r²SCAN + spin-orbit coupling run on AlB2-type TiB2 (P6/mmm) (remark: The undoped crystal's own electrons and holes change the coefficient by 10 μV/K or more up to 10²¹ per cm³ at 300 K, up to 10²¹ at 600 K and up to 10²¹ at 900 K, and the second set's often at heavier doping and lower temperature too. Those values, of which some even have their sign reversed, hang on the overlap, and on giving electrons and holes the same relaxation time. r2SCAN can close a real gap) finished: intrinsic electron or hole concentration at 300 K = 1e+21 per cm³, intrinsic electron or hole concentration at 600 K = 1.1e+21 per cm³, intrinsic electron or hole concentration at 900 K = 1.2e+21 per cm³